Calculated properties

Task: estimate the HSE06 result for MgIn₂F₄ (I4/mmm, tetragonal).
Answer: calculated band gap 3.26 eV

Q: What does HSE06 give for BiMgTaO₆ (P-42₁m, tetragonal)?
A: The calculated band gap is 1.80 eV.